1. indium monotelluride (space group R3m, rhombohedral): r²SCAN volume of the unit cell (hexagonal axes, Z = 6) 450.2 Å³
2. Ba2BiTaO6 (space group P4/mmm): MACE-MPA-0 (machine-learned potential) volume of the unit cell 163.6 Å³, number of formula units Z 1
3. Pt10SeS7 (space group P1, triclinic): r²SCAN volume of the unit cell 307.8 Å³, number of formula units Z 1
4. Mn3TiO8 (space group P-1, triclinic): r²SCAN+U volume of the unit cell 362.9 Å³, number of formula units Z 3, volume per atom 10.08 Å³
5. MgTiIrGa (space group F-43m, cubic): SCAN+rVV10 volume of the unit cell 232.5 Å³, number of atoms in the cell 16
6. zinc-blende CdTe (space group F-43m): r²SCAN+rVV10 volume of the unit cell (8 atoms) 276.8 Å³
7. AlBP2 (space group C2/m): LDA volume of the unit cell (Z = 4) 242.9 Å³, volume per atom 15.18 Å³
8. PbSrRu2O6 (space group Amm2): LDA volume of the unit cell (Z = 2) 236.2 Å³
9. Sc4AuCu3 (space group P4/mmm, tetragonal): r²SCAN volume of the unit cell 140.8 Å³, number of atoms in the cell 8
10. Bi4P2S3 (space group P-3m1, trigonal): sX-LDA volume of the unit cell (Z = 1) 223.1 Å³
11. Ba2SnPbO6 (space group P4/mmm, tetragonal): PBEsol volume of the unit cell (Z = 1) 148.5 Å³, volume per atom 14.85 Å³
12. Ti2AlN (space group P63/mmc): r²SCAN volume of the unit cell 104.5 Å³, number of atoms in the cell 8
13. ordered Sn0.2Si0.8 (space group R3m, rhombohedral): PBEsol volume of the unit cell (hexagonal axes, 30 atoms) 678.6 Å³
14. BaSrHfS4 (space group Cmmm, orthorhombic): HSE06 volume of the unit cell (Z = 4) 747.6 Å³
15. Al3N2As (space group P3m1, trigonal): vdW-DF3-opt2 volume of the unit cell 168.1 Å³, number of formula units Z 2
16. HgIn2ICl (space group C2/m, monoclinic): r²SCAN+rVV10 volume of the unit cell 643.2 Å³, number of formula units Z 4
17. Cd4ZnS4Te (space group Imm2, orthorhombic): r²SCAN volume of the unit cell 518.0 Å³, number of formula units Z 2, volume per atom 25.90 Å³
18. InFeB2O6 (space group R-3, rhombohedral): r²SCAN (remark: not the ground state) volume of the unit cell (hexagonal axes, Z = 3) 291.8 Å³
19. FrPb2F5 (space group I4/mmm): HSE06 volume of the unit cell 340.4 Å³, number of formula units Z 2, volume per atom 21.27 Å³
20. B6P (space group R-3m): PBEsol volume of the unit cell (hexagonal axes, Z = 6) 363.7 Å³
21. AcCuOsO6 (space group P1): r²SCAN volume of the unit cell (Z = 2) 249.3 Å³
22. NbMn4Al (space group F-43m, cubic): r²SCAN volume of the unit cell (Z = 4) 322.6 Å³
23. LaNaTi2O6 (space group P4/mmm, tetragonal): r²SCAN+D3(BJ) volume of the unit cell 115.7 Å³, number of formula units Z 1
24. RbNa2VO4 (space group I-42m, tetragonal): r²SCAN volume of the unit cell (Z = 2) 250.1 Å³
25. TiNbS4 (space group C2/m): r²SCAN volume of the unit cell (24 atoms) 527.6 Å³
26. Ga2PAs (space group P21/m, monoclinic): PET-OMAD-S (machine-learned potential) volume of the unit cell 172.4 Å³, number of formula units Z 2
27. Ta6W5Co (space group Immm): HISS volume of the unit cell 391.6 Å³, number of formula units Z 2
28. TiV2Ga3 (space group Cmmm, orthorhombic): MS-PBEl volume of the unit cell 173.0 Å³, number of atoms in the cell 12
29. Ti2Ag (space group I4/mmm): PBEsol volume of the unit cell (Z = 2) 99.60 Å³
30. In4Ga3PAs6 (space group R3m): r²SCAN volume of the unit cell (hexagonal axes, 42 atoms) 1077 Å³
31. Ge3SeS2 (space group Ima2, orthorhombic): rev-vdW-DF2 volume of the unit cell (Z = 4) 533.0 Å³, volume per atom 22.21 Å³
32. ordered GaSb0.25As0.75 (space group P-43m, cubic): PBE volume of the unit cell 202.2 Å³, number of atoms in the cell 8, volume per atom 25.27 Å³